formula; space group; case; method; result
Al₉Cu₄Ni₂; P3̄m1; -; DFT (PBEsol); density of states within about 0.4 eV of the Fermi level 0.238 states/eV per atom
WNbTiN₃; P6̄; -; DFT (PBEsol); density of states within about 0.4 eV of the Fermi level 0.089 states/eV per atom
IrTiGe; Pnma; -; MS0; density of states within about 0.4 eV of the Fermi level 0.635 states/eV per atom
Ru₂B₃; P6₃/mmc; substitutional Br on the B site (BrB) (6-fold site), site fraction 1/24; HISS; density of states within about 0.4 eV of the Fermi level 0.179 states/eV per atom
Mo₂Ta₃; R3̄m; -; DFT (PBEsol); density of states within about 0.4 eV of the Fermi level 0.748 states/eV per atom
WNb; Cmmm; -; DFT-LDA; density of states within about 0.4 eV of the Fermi level 0.741 states/eV per atom
RuSc₂Mg₃; P4/mmm; -; DFT (PBEsol); density of states within about 0.4 eV of the Fermi level 0.463 states/eV per atom
Al₃Mo₄; I4/mmm; -; r2SCAN+SOC; density of states within about 0.4 eV of the Fermi level 0.493 states/eV per atom
PtAu5; P4/mmm; -; DFT (PBEsol); density of states within about 0.4 eV of the Fermi level 0.388 states/eV per atom
Y2Pt4ZnGa3; C222; -; SG4; density of states within about 0.4 eV of the Fermi level 0.469 states/eV per atom
Cu2HgSnSe3Te; Cm; neutral Se vacancy (site 2 of 2), 32-atom cell; r2SCAN meta-GGA; density of states within about 0.4 eV of the Fermi level 0.130 states/eV per atom
CoAl7; P2/m; Ge substituting for Al (site 2 of 5), 14.3% Ge; DFT-LDA; density of states within about 0.4 eV of the Fermi level 0.438 states/eV per atom
Ir₉Nb₂Ti; P3̄m1; -; DFT (PBEsol); "density of states within about 0.4 eV of the Fermi level 0.489 states/eV per atom; shear modulus (Hill average) 217.9 GPa; Young's modulus (Hill average) 539.5 GPa; highest zone-centre vibration of the computed cell 251.3 cm⁻¹; energy of mixing from TiIr3 and NbIr3 in the Pm-3m structure -10.23 meV/atom; Poisson's ratio (Hill average) 0.238"
NiCoPd₂Sb₈; P1̄; +0.75% (001) biaxial strain; HSE06 hybrid DFT; "density of states within about 0.4 eV of the Fermi level 0.338 states/eV per atom; energy relative to the unstrained cell 1.553 meV/atom; mean in-plane stress, positive in tension 1.464 GPa"
IrTa; P4/mmm; substitutional Nb on the Ta site (NbTa), dopant: Nb, 12.5%; OFR2; density of states within about 0.4 eV of the Fermi level 0.650 states/eV per atom
CuPd₅Mg₄; P4/mmm; substitutional Ag on the Pd site (AgPd) (next to 4 Cu, 4 Mg and 6 Pd), site fraction 1/20; r2SCAN meta-GGA; density of states within about 0.4 eV of the Fermi level 0.292 states/eV per atom
Fe₁₄MnSi; Cmmm; uniaxially strained by +0.75% along [100]; DFT (PBEsol); "density of states within about 0.4 eV of the Fermi level 1.018 states/eV per atom; spin polarisation near the Fermi level 27.12 %; largest spin moment on one atom 2.254 μB; energy relative to the unstrained cell 0.312 meV/atom; uniaxial stress, positive in tension 1.276 GPa"
Ti11Sb5; C2; Bi substituting for Sb (site 1 of 2), 1 in 10; HSE06 hybrid DFT; density of states within about 0.4 eV of the Fermi level 0.631 states/eV per atom
InSnBa₂; Cm; -; vdW-DF; density of states within about 0.4 eV of the Fermi level 0.480 states/eV per atom
NiIn; Cmmm; at 9 GPa; DFT (PBEsol); density of states within about 0.4 eV of the Fermi level 0.454 states/eV per atom
Cu₄W₃NbTi₄; Amm2; -; HSE12s; density of states within about 0.4 eV of the Fermi level 0.540 states/eV per atom
Si13C; I-4m2; -; DFT-LDA; density of states within about 0.4 eV of the Fermi level 0.060 states/eV per atom
Co₂CuScC; P4/mmm; -; PBEsol+SOC; density of states within about 0.4 eV of the Fermi level 0.745 states/eV per atom
NiPd₃Se₄; P4₂/m; substitutional Bi on the Pd site (BiPd) (site 1 of 2), site fraction 1/12; DFT-LDA; density of states within about 0.4 eV of the Fermi level 0.334 states/eV per atom
Sn₄ScZrY₂; Cm; -; r2SCAN meta-GGA; "density of states within about 0.4 eV of the Fermi level 0.466 states/eV per atom; highest zone-centre vibration of the computed cell 206.3 cm⁻¹; energy of mixing from YScSn2 and YZrSn2 in the Amm2 structure -3.206 meV/atom"
rutile-type tungsten dioxide; -; -; SG4; density of states within about 0.4 eV of the Fermi level 0.271 states/eV per atom
Zn4Ga2N; I41/amd; -; mBEEF; density of states within about 0.4 eV of the Fermi level 0.228 states/eV per atom
BiSc₃N; R3̄m; -; HSE06 hybrid DFT; density of states within about 0.4 eV of the Fermi level 0.705 states/eV per atom
Zn₈PdCa₃; C2/m; -; r2SCAN meta-GGA; density of states within about 0.4 eV of the Fermi level 0.396 states/eV per atom
Al₂V₃C; P4₁32; -; DFT (PBEsol); density of states within about 0.4 eV of the Fermi level 0.534 states/eV per atom
Mo₇W₅; P2/m; neutral interstitial C atom (Cᵢ), 24-atom supercell; HSE12s; density of states within about 0.4 eV of the Fermi level 0.461 states/eV per atom
Y2Pt4NiGa3; C222; Au substituting for Pt (site 2 of 3), 1 in 12; HSE06 hybrid DFT; density of states within about 0.4 eV of the Fermi level 0.383 states/eV per atom